Calculated properties

compound & symmetry & functional & abs(C$_{Q}$) for Al [MHz] & highest-frequency Al NQR line [MHz] \\
\hline
Sc-Pd-Al compound ScPdAl & P-62m & DFT-r2SCAN & 4.29 & 1.25 \\